IrN6Na3O12 (R-3m, #166) by r2SCAN + SOC -> valence-band spin-splitting energy 0.00 meV, valence-band spin-splitting constant 0.00 eV Å, CB spin splitting 0.00 meV, coefficient α of the linear-in-k spin splitting in the conduction band 0.00 eV Å
AgLaSe3Sn (P21/m, #11) by r2SCAN + SOC -> valence-band spin-splitting energy 0.00 meV, valence-band spin-splitting constant 0.00 eV Å, CB spin splitting 0.00 meV, coefficient α of the linear-in-k spin splitting in the conduction band 0.00 eV Å
C14H10O5 (C2/c) by r2SCAN + SOC -> valence-band spin-splitting energy 0.00 meV, valence-band spin-splitting constant 0.00 eV Å, CB spin splitting 0.00 meV, coefficient α of the linear-in-k spin splitting in the conduction band 0.00 eV Å
In2SiF6 (Fmmm) by r2SCAN + SOC -> valence-band spin-splitting energy 0.00 meV, valence-band spin-splitting constant 0.00 eV Å, CB spin splitting 0.00 meV, coefficient α of the linear-in-k spin splitting in the conduction band 0.00 eV Å
Li2O3Pd (C2/m, #12) by r2SCAN + SOC -> valence-band spin-splitting energy 0.00 meV, valence-band spin-splitting constant 0.00 eV Å, CB spin splitting 0.00 meV, coefficient α of the linear-in-k spin splitting in the conduction band 0.00 eV Å
3R-CCl2Lu2 by r2SCAN + SOC -> valence-band spin-splitting energy 0.00 meV, valence-band spin-splitting constant 0.00 eV Å, CB spin splitting 0.00 meV, coefficient α of the linear-in-k spin splitting in the conduction band 0.00 eV Å
Br5CeK (C2/c, #15) by r2SCAN + SOC -> valence-band spin-splitting energy 0.00 meV, valence-band spin-splitting constant 0.00 eV Å, CB spin splitting 0.00 meV, coefficient α of the linear-in-k spin splitting in the conduction band 0.00 eV Å
BaBr5Cs2Li (Cmc21, #36) by r2SCAN + SOC -> valence-band spin-splitting energy 0.00 meV, valence-band spin-splitting constant 0.05 eV Å, CB spin splitting 0.00 meV
Na4O5Te (P-1, #2) by r2SCAN + SOC -> valence-band spin-splitting energy 0.00 meV, valence-band spin-splitting constant 0.00 eV Å, CB spin splitting 0.00 meV, coefficient α of the linear-in-k spin splitting in the conduction band 0.00 eV Å
In6O12Te (R-3, #148) by r2SCAN + SOC -> valence-band spin-splitting energy 0.00 meV, valence-band spin-splitting constant 0.00 eV Å, CB spin splitting 0.00 meV, coefficient α of the linear-in-k spin splitting in the conduction band 0.00 eV Å
Rb2AgTaS4 (Fddd) by r2SCAN + SOC -> valence-band spin-splitting energy 0.00 meV, valence-band spin-splitting constant 0.00 eV Å, CB spin splitting 0.00 meV, coefficient α of the linear-in-k spin splitting in the conduction band 0.00 eV Å
O3PbRb4 (Pbca, #61) by r2SCAN + SOC -> valence-band spin-splitting energy 0.00 meV, valence-band spin-splitting constant 0.00 eV Å, CB spin splitting 0.00 meV, coefficient α of the linear-in-k spin splitting in the conduction band 0.00 eV Å
AgCdAlF6 (P-31c) by r2SCAN + SOC -> valence-band spin-splitting energy 0.00 meV, valence-band spin-splitting constant 0.00 eV Å, CB spin splitting 0.00 meV, coefficient α of the linear-in-k spin splitting in the conduction band 0.00 eV Å
K5H3S5O14 (C2/m) by r2SCAN + SOC -> valence-band spin-splitting energy 0.00 meV, valence-band spin-splitting constant 0.00 eV Å, CB spin splitting 0.00 meV, coefficient α of the linear-in-k spin splitting in the conduction band 0.00 eV Å
Ba3Ga2Te6 (C2/c, #15) by r2SCAN + SOC -> valence-band spin-splitting energy 0.00 meV, valence-band spin-splitting constant 0.00 eV Å, CB spin splitting 0.00 meV, coefficient α of the linear-in-k spin splitting in the conduction band 0.00 eV Å
C11H9FN2O2 (P-1, #2) by r2SCAN + SOC -> valence-band spin-splitting energy 0.00 meV, valence-band spin-splitting constant 0.00 eV Å, CB spin splitting 0.00 meV, coefficient α of the linear-in-k spin splitting in the conduction band 0.00 eV Å
CaGa2S2Se2 (Cccm, #66) by r2SCAN + SOC -> valence-band spin-splitting energy 0.00 meV, valence-band spin-splitting constant 0.00 eV Å, CB spin splitting 0.00 meV, coefficient α of the linear-in-k spin splitting in the conduction band 0.00 eV Å
TaCu3Po4 (P-43m) by r2SCAN + SOC -> valence-band spin-splitting energy 3 meV, CB spin splitting 0.00 meV
KTh2V3O12 (C2/c) by r2SCAN + SOC -> valence-band spin-splitting energy 0.00 meV, valence-band spin-splitting constant 0.00 eV Å, CB spin splitting 0.00 meV, coefficient α of the linear-in-k spin splitting in the conduction band 0.00 eV Å
AuF6K (R-3m, #166) by r2SCAN + SOC -> valence-band spin-splitting energy 0.00 meV, valence-band spin-splitting constant 0.00 eV Å, CB spin splitting 0.00 meV, coefficient α of the linear-in-k spin splitting in the conduction band 0.00 eV Å
Bi14O36Se5 (C2, #5) by r2SCAN + SOC -> valence-band spin-splitting energy 3 meV, CB spin splitting 15 meV, coefficient α of the linear-in-k spin splitting in the conduction band 0.15 eV Å
AgCl5KSc (C2/c, #15) by r2SCAN + SOC -> valence-band spin-splitting energy 0.00 meV, valence-band spin-splitting constant 0.00 eV Å, CB spin splitting 0.00 meV, coefficient α of the linear-in-k spin splitting in the conduction band 0.00 eV Å
LaMgInTe3 (Cmcm) by r2SCAN + SOC -> valence-band spin-splitting energy 0.00 meV, valence-band spin-splitting constant 0.00 eV Å, CB spin splitting 0.00 meV, coefficient α of the linear-in-k spin splitting in the conduction band 0.00 eV Å
Cl6Cs2KTl3 (C2/m, #12) by r2SCAN + SOC -> valence-band spin-splitting energy 0.00 meV, valence-band spin-splitting constant 0.00 eV Å, CB spin splitting 0.00 meV, coefficient α of the linear-in-k spin splitting in the conduction band 0.00 eV Å